Calculated properties

Within GGA-PBEsol, Na4BrCl3 in Pm-3m is found to have a calculated density of 2.517 g/cm^3, an average nearest-neighbor distance of 2.842 Å, a lattice constant a of 5.683 Å, an average distance from Cl to its 6 nearest neighbors of 2.842 Å and an average distance from Br to its 6 nearest neighbors of 2.842 Å.

LaFeO3 (lanthanum ferrite) in I4/mcm was studied in r²SCAN+U, where its calculated density equals 6.66 g/cm^3 and its energy above the convex hull of competing phases equals 13 meV per atom. In experiments on LaFeO3 (orthorhombic perovskite, Pbnm, Pnma), the density is 6.705 g/cm³ (powder, XRD Rietveld refinement).